crystal; space group; theory; reflectance (450 nm) [%]; reflectance (550 nm) [%]; reflectance (633 nm) [%]; reflectance (650 nm) [%]
CaNiZn; C2/m; DFT (r2SCAN); 52; 52; 55; 56
SrMgAg4Zn2; R-3m; DFT (r2SCAN); 45; 83; 84; 84
Pd₄BaSi₁₂; Im-3, cubic; DFT (r2SCAN); 55; 57; 54; 53
AlZnAg₅; Cmcm, orthorhombic; DFT (r2SCAN); 67; 73; 73; 73
AlCu₄Zr; P6/mmm, hexagonal; DFT (r2SCAN); 47; 43; 59; 62
AlGaIrRh; P4mm, tetragonal; DFT (r2SCAN); 43; 44; 45; 45
Ni₂BaAs₄; I4/mmm, tetragonal; DFT (r2SCAN); 36; 43; 54; 56
Ni₄HfSi₂; P4₂/mnm, tetragonal; DFT (r2SCAN); 46; 53; 60; 61
Zn₂Cu₉Ca; I4₁/amd, tetragonal; DFT (r2SCAN); 60; 69; 84; 85
Au; Im-3m; DFT (r2SCAN); 51; 72; 85; 87
Ru₅CoV₄; P4/mmm, tetragonal; DFT (r2SCAN); 64; 62; 60; 60
MgYbBaAs₂; Cmc2₁, orthorhombic; r2SCAN+rVV10; 35; 32; 28; 27